DFT results

V₄Ga₂GeC [P3̄m1, #164] | r²SCAN | cell volume 104.8 Å³ | number of formula units Z 1
InHfF5 [Imm2] | SevenNet-0 (machine-learned potential) (remark: doubtful) | conventional cell volume 306.8 Å³ | number of atoms in the cell 14
MnHfO₃ [R3̄, #148] | r2SCAN+U | volume of the unit cell (hexagonal axes) 366.3 Å³ | number of atoms in the cell 30
AlPO₄ [R3̄, #148] | r2SCAN+rVV10 | cell volume (hexagonal axes, 36 atoms) 524.5 Å³
CaAl₂P₂ [P6₃/mmc, #194] | r²SCAN | conventional cell volume 213.4 Å³ | number of atoms in the cell 10
InGa₇N₈ [Cm, #8] | r²SCAN | unit cell volume 379.5 Å³ | number of formula units Z 2 | volume per atom 11.86 Å³
Sn₂SiGeO₈ [Pmmm, #47] | rigid-ion Morse (force field) | volume of the conventional unit cell (12 atoms) 125.0 Å³
IrGaGe [F4̄3m, #216] | LDA | conventional cell volume (Z = 4) 201.0 Å³
chalcopyrite MgSnSb₂ | HSEsol | volume of the unit cell (Z = 4) 539.8 Å³
Li₂Te [Pnma, #62] | r²SCAN | conventional cell volume 258.2 Å³ | number of formula units Z 4
ZrV2Te6 [C2/m] | r2SCAN+rVV10 | unit cell volume (18 atoms) 495.5 Å³
Cu₃NiO₅ [P1̄, #2] | r2SCAN+U | conventional cell volume 191.7 Å³ | number of atoms in the cell 18 | volume per atom 10.65 Å³
Hg₃S₂Se [Cm, #8] | PBEsol | volume of the conventional unit cell (Z = 4) 635.3 Å³
BaAuSi [P6₃/mmc, #194] | BLYP | volume of the unit cell 177.5 Å³ | number of atoms in the cell 6 | volume per atom 29.58 Å³
TiNi₁₅Cu₁₄H₁₆ [P4, #75] | r²SCAN | cell volume (46 atoms) 366.2 Å³ | volume per atom 7.960 Å³
Sr₂HfReO₆ [Pmc2₁, #26] | r²SCAN | volume of the unit cell (40 atoms) 522.4 Å³
ScIn₂BN₄ [P3m1, #156] | r2SCAN+SOC | unit cell volume 105.0 Å³ | number of formula units Z 1
Rb₃Cd₂NiF₉ [P3̄m1, #164] | r2SCAN+U | volume of the conventional unit cell (Z = 1) 237.3 Å³
BN [F4̄3m, #216] | PBE | conventional cell volume 47.52 Å³ | number of formula units Z 4 | volume per atom 5.940 Å³
Au₃Ge₂P₄ [C2/c, #15] | r²SCAN | unit-cell volume (36 atoms) 704.5 Å³
Zr₅FeAs₃ [P6₃/mcm, #193] | PBE | unit cell volume (18 atoms) 331.2 Å³ | volume per atom 18.40 Å³
AgTiO(AsO₄) [Pna2₁, #33] | r2SCAN+rVV10 | unit-cell volume (Z = 8) 862.7 Å³ | volume per atom 13.48 Å³
rock-salt NaBr | PBE | unit cell volume (Z = 4) 220.6 Å³
TaMo₂Se₆ [Cm, #8] | r2SCAN+D3(BJ) | cell volume V (Z = 2) 374.8 Å³